DFT results

SrNiCuGa (R3m, rhombohedral) by r2SCAN → nearest neighbours (Ni–Ga) 2.43 Å, nearest neighbours (Cu–Ga) 2.46 Å, nearest neighbours (Sr–Ni) 2.95 Å
Tl2CuAsO4 (P21/c) by r2SCAN → nearest neighbours (As–O) 1.69 Å, nearest neighbours (Cu–O) 1.86 Å, nearest neighbours (Tl–O) 2.54 Å
Sc₈RuIr₂ (C2/m, monoclinic) by r2SCAN → nearest neighbours (Sc–Ir) 2.61 Å, nearest neighbours (Sc–Ru) 2.73 Å
BiAsO₄ (P2₁/c, monoclinic) by r2SCAN → nearest neighbours (As–O) 1.67 Å, nearest neighbours (Bi–O) 2.32 Å
Ba2HgB2S6 (C2/m) by r2SCAN → nearest neighbours (B–S) 1.79 Å, nearest neighbours (Hg–S) 2.65 Å, nearest neighbours (Ba–S) 3.22 Å
Na₂UTe₃ (C2/m, monoclinic) by r2SCAN+rVV10 → nearest neighbours (U–Te) 3.06 Å, nearest neighbours (Na–Te) 3.13 Å
Ba₅Sr₄Mg (P4/mmm, tetragonal) by r2SCAN → nearest neighbours (Ba–Mg) 3.75 Å, nearest neighbours (Ba–Ba) 4.28 Å, nearest neighbours (Sr–Sr) 4.28 Å
ThCr2Si2-type NpCo₂Si₂ by r2SCAN → nearest neighbours (Co–Si) 2.27 Å, nearest neighbours (Np–Si) 3.02 Å
Ba₂MgAu₃Sn₄ (P4̄m2, tetragonal) by r2SCAN → nearest neighbours (Au–Sn) 2.75 Å, nearest neighbours (Mg–Sn) 2.87 Å, nearest neighbours (Ba–Sn) 3.63 Å
La₂In (Cmcm, orthorhombic) by r2SCAN → nearest neighbours (La–In) 3.39 Å
YSc₁₂In₃ (P4/mmm, tetragonal) by r2SCAN → nearest neighbours (Sc–Sc) 3.17 Å, nearest neighbours (Sc–In) 3.20 Å, nearest neighbours (Y–Sc) 3.25 Å
KCu4(PO4)3 (P-1) by r2SCAN+U → nearest neighbours (P–O) 1.50 Å, nearest neighbours (Cu–O) 1.89 Å, nearest neighbours (K–O) 2.69 Å
LaAu₄Ge₂ (Cmmm, orthorhombic) by r2SCAN → nearest neighbours (Ge–Ge) 2.51 Å, nearest neighbours (Au–Ge) 2.56 Å, nearest neighbours (La–Au) 3.34 Å
Y₂NiAl₇ (I4₁md, tetragonal) by r2SCAN → nearest neighbours (Ni–Al) 2.30 Å, nearest neighbours (Al–Al) 2.46 Å, nearest neighbours (Y–Al) 3.07 Å
Rb3NaRu2O8 (P-3m1) by r2SCAN → nearest neighbours (Ru–O) 1.74 Å, nearest neighbours (Na–O) 2.41 Å, nearest neighbours (Rb–O) 2.72 Å
PdPt₄S₈ (R3̄m, rhombohedral) by r2SCAN → nearest neighbours (Pt–S) 2.38 Å, nearest neighbours (Pd–S) 2.58 Å